formula & space group & theory & result \\
\hline
MoLiCsO₄ & F-43m & r²SCAN0 & conventional cell volume 587.2 Å³; number of atoms in the cell 28 \\
Al₄Ga₄P₃As₅ & Cm & GFN1-xTB (tight binding) & conventional cell volume (32 atoms) 717.7 Å³ \\
SnGeSi₁₀ & Cm & GGA-PBEsol & conventional cell volume 510.6 Å³; number of formula units Z 2; volume per atom 21.28 Å³ \\
Rh₂FeSc₃ & P4/mmm & PET-OMat-S (machine-learned potential) & conventional cell volume 97.69 Å³; number of formula units Z 1 \\
C24H26N4O6S2 & P-1 & r²SCAN+rVV10 & conventional cell volume 573.5 Å³; number of atoms in the cell 62 \\
zinc blende MgO & - & PET-MAD-S 1.6 (machine-learned potential) & conventional cell volume 95.23 Å³; number of formula units Z 4 \\
Nb₂VC₂ & R-3m & MACE-MPA-0 (machine-learned potential) & conventional cell volume (hexagonal axes) 182.1 Å³; number of atoms in the cell 15 \\
K₂CN₂ & C2/m & r2SCAN meta-GGA & conventional cell volume 179.1 Å³; number of formula units Z 2 \\